Computed values

When SrZn2Al6 (P4/mmm) is calculated with DFT-r2SCAN, the Im ε_inter at ħω = 3 eV is 15 and the Im ε_inter at ħω = 5 eV is 2.0.